First-principles data

## orthorhombic MgO3Zn2 (space group Imm2)
DFT-LDA results
unit cell volume: 137.8 Å³
number of formula units Z: 2

## rhombohedral MgS4TeZn4 (space group R3m)
hybrid DFT (HSE06) results
unit cell volume (hexagonal axes): 666.4 Å³
number of formula units Z: 3

## CsNaRu3As3 (space group P4mm)
r²SCAN+rVV10 results
unit cell volume: 356.0 Å³
number of atoms in the cell: 16
volume per atom: 22.25 Å³

## monoclinic F13Rb5Zr2 (space group C2/m)
DFT (r2SCAN) results
unit cell volume (Z = 2): 758.4 Å³

## tetragonal GaHg2LiTe4 (space group I-42m)
PET-OMat-S (machine-learned potential) results
unit cell volume: 540.4 Å³
number of atoms in the cell: 16

## orthorhombic Al2As3Ga (space group C2221)
PET-OMat-S (machine-learned potential) results
unit cell volume: 567.2 Å³
number of atoms in the cell: 24

## tetragonal H2Rh2Zn (space group I4/mmm)
DFT (r2SCAN) results
unit cell volume (10 atoms): 93.60 Å³

## ST12 Ge
rev-vdW-DF2 results
unit cell volume: 256.4 Å³
number of atoms in the cell: 12
volume per atom: 21.36 Å³

## orthorhombic Ca2IrZn2 (space group Immm)
DFT (r2SCAN) results
unit cell volume: 211.9 Å³
number of atoms in the cell: 10

## rhombohedral FeNb3Zr2 (space group R-3m)
BEEF-vdW results
unit cell volume (hexagonal axes): 337.4 Å³
number of atoms in the cell: 18

## hexagonal As4IKO6 (space group P6/mmm)
PET-OMAD-S (machine-learned potential) results
unit cell volume (12 atoms): 225.5 Å³

## HgSnSe (space group P4/nmm)
DFT (r2SCAN) results
unit cell volume: 168.1 Å³
number of atoms in the cell: 6

## rhombohedral B12ClFr3H12 (space group R-3m)
DFT (r2SCAN) results
unit cell volume (hexagonal axes): 1153 Å³
number of formula units Z: 3

## rhombohedral KPZn (space group R-3m)
r²SCAN+rVV10 results
unit cell volume (hexagonal axes, Z = 6): 453.2 Å³

## orthorhombic AlY2Zn (space group Amm2)
vdW-DF3-opt1 results
unit cell volume: 185.1 Å³
number of formula units Z: 2

## hexagonal CoRu7 (space group P-6m2)
MACE-MPA-0 (machine-learned potential) results
unit cell volume (8 atoms): 108.5 Å³
volume per atom: 13.56 Å³

## tetragonal Ag6Ni (space group I4/mmm)
EAM (force field) results
unit cell volume (Z = 2): 229.7 Å³
volume per atom: 16.40 Å³

## LiSiSe2 (space group P-1)
DFT (r2SCAN) results
unit cell volume: 200.1 Å³
number of atoms in the cell: 8

## hexagonal BiTe (space group P63/mmc)
DFT (r2SCAN) results
unit cell volume: 265.1 Å³
number of formula units Z: 4

## monoclinic Bi2Rh (space group C2/m)
hybrid DFT (HSE06) results
unit cell volume: 146.8 Å³
number of formula units Z: 2
volume per atom: 24.47 Å³

## orthorhombic Al2SSe (space group Pmn21)
DFT (PBE) results
remark: doubtful
unit cell volume: 204.5 Å³
number of formula units Z: 2

## Y3GaS6 (space group Cmc21)
DFT (r2SCAN) results
unit cell volume: 916.8 Å³
number of formula units Z: 4

## monoclinic AcMnRbSe3 (space group P21/m)
r²SCAN+rVV10 results
unit cell volume (12 atoms): 410.3 Å³

## tetragonal Ge3W2 (space group I4/mmm)
PET-OMAD-S (machine-learned potential) results
unit cell volume (Z = 2): 149.7 Å³
volume per atom: 14.97 Å³

## Ti2Pd2GaSb (space group Pmn21)
DFT (PBEsol) results
remark: doubtful: it relaxed to a cell whose proportions differ from the given one's by over 8%
unit cell volume (Z = 2): 218.4 Å³

## monoclinic Er2GeNiSi (space group C2/m)
DFT (PBE) results
unit cell volume: 378.2 Å³
number of formula units Z: 4

## trigonal BaCa2O3 (space group P-3m1)
DFT (r2SCAN) results
unit cell volume: 96.77 Å³
number of atoms in the cell: 6

## tetragonal GeNbTi (space group I4/mmm)
hybrid DFT (HSE06) results
unit cell volume (12 atoms): 194.4 Å³

## monoclinic CaLa3Mn4O12 (space group Pm)
DFT (r2SCAN) results
unit cell volume (20 atoms): 231.6 Å³

## cubic O6Sr2UZn (space group Fm-3m)
hybrid DFT (HSE06) results
unit cell volume: 559.4 Å³
number of formula units Z: 4
volume per atom: 13.99 Å³

## orthorhombic AmC2NaO6 (space group Pmc21)
DFT (r2SCAN) results
unit cell volume: 230.8 Å³
number of formula units Z: 2

## Janus SnSSe (space group P3m1)
PET-OMAD-S+D3(BJ) (machine-learned potential) results
unit cell volume (3 atoms): 66.82 Å³